First-principles data

Compound; Space group; Case; Method; Result
Hf₂CrIn; P4/mmm; -; PBEsol+DMFT; "max. long-lived d moment (PM state) 0.348 μ_B; maximum short-time (τ = 0) d-shell moment 1.880 μ_B; effective mass enhancement 1.210"
Cs₂NiCl₅; I4mm; neutral Va_Cs, 32-atom supercell; PBEsol+DMFT; "max. long-lived d moment (PM state) 0.918 μ_B; maximum short-time (τ = 0) d-shell moment 1.349 μ_B"
Mn₂Co₃Zn; P3̄m1; -; PBEsol+DMFT; "max. long-lived d moment (PM state) 3.349 μ_B; maximum short-time (τ = 0) d-shell moment 3.552 μ_B"
MnCo₃Al₂ (101) surface; P4/mmm; 5.4 Å thick film; PBEsol+DMFT; "max. long-lived d moment (PM state) 3.528 μ_B; maximum short-time (τ = 0) d-shell moment 3.692 μ_B"
1T-VSe₂; -; +2% [0001] uniaxial strain, lateral dimensions fixed; PBEsol+DMFT; "max. long-lived d moment (PM state) 0.627 μ_B; maximum short-time (τ = 0) d-shell moment 1.930 μ_B; effective mass enhancement 1.618"
Ba₃HfFe₂O₉; P3̄m1; neutral Oᵢ, 30-atom supercell; PBEsol+DMFT; "max. long-lived d moment (PM state) 3.891 μ_B; maximum short-time (τ = 0) d-shell moment 4.021 μ_B"
W₃Ag₂Ni; P4/mmm; -; PBEsol+DMFT; "max. long-lived d moment (PM state) 0.097 μ_B; maximum short-time (τ = 0) d-shell moment 1.050 μ_B; effective mass enhancement 1.077"
YNi₂SiP; I4mm; -; PBEsol+DMFT; "max. long-lived d moment (PM state) 0.039 μ_B; maximum short-time (τ = 0) d-shell moment 0.971 μ_B"
TiSi; P4/mmm; -; PBEsol+DMFT; "max. long-lived d moment (PM state) 0.075 μ_B; maximum short-time (τ = 0) d-shell moment 1.616 μ_B; effective mass enhancement 1.137"
SrMn2Bi2; I4/mmm; at 0.5 GPa; PBEsol+DMFT; "max. long-lived d moment (PM state) 4.693 μ_B; maximum short-time (τ = 0) d-shell moment 4.729 μ_B"
HfTi₃S₃Se₅; P3m1; -; PBEsol+DMFT; "max. long-lived d moment (PM state) 0.045 μ_B; maximum short-time (τ = 0) d-shell moment 1.461 μ_B; effective mass enhancement 1.109"
Ti₂Te₃; R3̄; under biaxial strain of -3% in the (101̄0) plane; PBEsol+DMFT; "max. long-lived d moment (PM state) 0.355 μ_B; maximum short-time (τ = 0) d-shell moment 1.651 μ_B; effective mass enhancement 1.314"